Compound, Space group, Theory, Remark, Result
AlNi3Ca2As4, #115, r2SCAN meta-GGA, -, conventional cell volume 168.7 Å³; number of formula units Z 1
SnGe2Cl6, #162, r2SCAN+rVV10, -, conventional cell volume 242.1 Å³; number of formula units Z 1
Cs3SmF6, C2/m, r2SCAN meta-GGA, -, conventional cell volume (Z = 2) 491.2 Å³; volume per atom 24.56 Å³
BiGeSe2I, #12, r2SCAN+D4, -, conventional cell volume 583.4 Å³; number of formula units Z 4; volume per atom 29.17 Å³
In6N2P2SbAs, #1, r2SCAN meta-GGA, -, conventional cell volume 281.9 Å³; number of formula units Z 1; volume per atom 23.49 Å³
tetragonal BaO2, -, r2SCAN meta-GGA, -, conventional cell volume 99.51 Å³; number of atoms in the cell 6
Mn2Ge, #189, MACE-MPA-0 (machine-learned potential), doubtful: it relaxed to a cell whose proportions differ from the given one's by over 8%, conventional cell volume (Z = 3) 122.3 Å³
Li2PuF8, I4/mmm, r2SCAN+U, -, conventional cell volume (Z = 2) 266.4 Å³